Compound & Space group & Theory & Result \\
\hline
La4 N10 Ti4 Y1 & I4/mmm & DFT (r2SCAN) & conventional cell volume 537.7 Å³; number of formula units Z 2 \\
cubic antiperovskite Sr₃PN & - & r²SCAN+rVV10 & unit cell volume 127.2 Å³; number of formula units Z 1 \\